With r²SCAN+U, we obtain for Ag5V12O32 (Cm) a states at the Fermi level per eV per atom of its element (Ag 4d) of 0.004, a states at the Fermi level per eV per atom of its element (V 3d) of 0.21 and a states at the Fermi level per eV per atom of its element (O 2p) of 0.010.

With G₀W₀@r²SCAN, plus r²SCAN's shift by spin-orbit coupling, we obtain for triclinic ruthenium tetraphosphide (r2SCAN-optimized structure) a calculated least direct gap of 1.81 eV. In experiments on it, the band gap is 0.64 eV (h, triclinic, powder, 400 to 550 K, thermal gap, twice the resistivity activation energy, resistivity vs temperature).

Calculations on Mg4RuIrGe2 (P-6m2) with r²SCAN yield a mean Bader charge (Mg) of 1.53 e, a mean Bader charge (Ru) of -2.49 e, a mean Bader charge (Ir) of -2.79 e and a mean Bader charge (Ge) of -0.43 e.

Calculations on Ca2Rh12Sn7 (P-6) with r²SCAN, from the Fermi surface yield a mean plasma frequency of 1.78 eV.

With HSE, we obtain for CdMg2SSe2 (Imm2) a volume of 26.0 Å³ per atom.

Calculations on NaLi2BiBr6 (R3) with DD-RSH-CAM yield a calculated smallest direct gap of 5.461 eV.

Calculations on Ga2Sn2S5 (Pna21) with optB88-vdW yield a formation energy of -0.67 eV per atom.

Calculations on S on P's site in AlSiP (P3m1) (site 1b at 1/3 2/3 0.09) with r²SCAN with HSE06 band edges yield a transition level above valence band (+1/0) of 1.61 eV and a transition level below conduction band (+1/0) of 0.04 eV.